* monoclinic Rb₂MgNpS₄ (P2/m, #10): r2SCAN+rVV10 unsigned on-site spin magnetic moment (Np, w/ SOC) 2.76 Bohr magnetons
* monoclinic Yb₂CuWO₆ (C2/m, #12): r2SCAN+U unsigned on-site spin magnetic moment (Yb, w/ SOC) 0.37 Bohr magnetons, net spin moment μ_S from a spin-orbit calculation 0.75 μB per formula unit
* Mn3RhTe8 (R-3m): r2SCAN+rVV10 unsigned on-site spin magnetic moment (Mn, w/ SOC) 3.56 Bohr magnetons, unsigned on-site spin magnetic moment (Te, w/ SOC) 0.16 Bohr magnetons, net spin moment μ_S from a spin-orbit calculation 8.94 μB per formula unit
* monoclinic AuPuBr₆ (C2/m, #12): r2SCAN+rVV10 unsigned on-site spin magnetic moment (Au, w/ SOC) 0.37 Bohr magnetons, unsigned on-site spin magnetic moment (Pu, w/ SOC) 3.85 Bohr magnetons
* BiCdIrO6 (P-31c): r²SCAN unsigned on-site spin magnetic moment (Ir, w/ SOC) 0.75 Bohr magnetons
* RaYbSi4N7 (P63mc): r²SCAN unsigned on-site spin magnetic moment (Yb, w/ SOC) 0.83 Bohr magnetons
* tetragonal MnPt₂Cu (I4/mmm, #139): r²SCAN unsigned on-site spin magnetic moment (Mn, w/ SOC) 3.94 Bohr magnetons
* HfCr2Al5 (I4/mmm): r²SCAN unsigned on-site spin magnetic moment (Cr, w/ SOC) 3.02 Bohr magnetons
* triclinic Ti₃VW (P1̄, #2): r²SCAN unsigned on-site spin magnetic moment (Ti, w/ SOC) 0.38 Bohr magnetons, unsigned on-site spin magnetic moment (V, w/ SOC) 1.36 Bohr magnetons
* Co2Ir (C2/m): r²SCAN unsigned on-site spin magnetic moment (Co, w/ SOC) 2.06 Bohr magnetons, unsigned on-site spin magnetic moment (Ir, w/ SOC) 0.57 Bohr magnetons, net spin moment μ_S from a spin-orbit calculation 4.45 μB per formula unit
* rhombohedral PbMn₃(BO₃)₄ (R32, #155): r2SCAN+U unsigned on-site spin magnetic moment (Mn, w/ SOC) 3.26 Bohr magnetons, net spin moment μ_S from a spin-orbit calculation 11.00 μB per formula unit
* trigonal ZnCoIrO₆ (P3̄1c, #163): r2SCAN+U unsigned on-site spin magnetic moment (Ir, w/ SOC) 0.52 Bohr magnetons